Calculated properties

Task: estimate the r²SCAN result for N_O in LaAlO3 glass (mean of the individual site values, E_F at the valence band top, Δμ = 0 relative to the N2 and O2 molecules) (remark: the same calculation in HSE06 failed its lab check; a learned potential made the glass).
Answer: defect formation energy E_f in the +1 charge state 4.35 eV, defect formation energy E_f in the 0 charge state 5.40 eV and defect formation energy E_f in the -1 charge state 6.64 eV

Task: estimate the r²SCAN result for Y_Si in Si2N2O glass (averaged over sites, E_F − E_v = 0, reservoirs hcp Y and elemental Si) (remark: the same calculation in HSE06 failed its lab check in oxides; a learned potential made the glass).
Answer: defect formation energy E_f in the 0 charge state 1.32 eV and defect formation energy E_f in the -1 charge state 1.72 eV

Task: estimate the HSE result for interstitial F in amorphous Zr2Al2O7 (mean over sites, Fermi level at the valence band's top, against F2 molecules) (remark: this method failed its lab check; a learned potential made the glass).
Answer: defect formation energy E_f in the 0 charge state -0.79 eV and defect formation energy E_f in the -1 charge state 0.22 eV

Task: estimate the r²SCAN result for H_O in WO3 glass (mean of the individual site values, E_F at the valence band top, Δμ = 0 relative to the H2 and O2 molecules) (remark: the same calculation in HSE06 failed its lab check; a learned potential made the glass).
Answer: defect formation energy E_f in the +1 charge state 1.34 eV, defect formation energy E_f in the 0 charge state 3.89 eV and defect formation energy E_f in the -1 charge state 6.66 eV

Task: estimate the r²SCAN result for Br_O in SnO2 glass (site-averaged, E_F at the VBM, chemical potentials from solid Br2 and O2 molecules) (remark: the same calculation in HSE06 failed its lab check; a learned potential made the glass; only 3 of 6 sites gave a value).
Answer: defect formation energy E_f in the -1 charge state 6.24 eV

Task: estimate the HSE result for F_i in Al2MgO4 glass (site-averaged, E_F at the VBM, chemical potential referenced to molecular F2) (remark: this method failed its lab check; a learned potential made the glass).
Answer: defect formation energy E_f in the 0 charge state -0.95 eV and defect formation energy E_f in the -1 charge state -0.09 eV

Q: What does r²SCAN give for Eu_Ta in Ta2O5 glass (mean over sites, Fermi level at the valence band's top, against distorted bcc Eu and bcc Ta) (remark: the same calculation in HSE06 failed its lab check; a learned potential made the glass)?
A: The defect formation energy E_f in the 0 charge state is 3.79 eV, the defect formation energy E_f in the -1 charge state is 5.01 eV, the defect formation energy E_f in the -2 charge state is 5.66 eV and the defect formation energy E_f in the -3 charge state is 8.51 eV.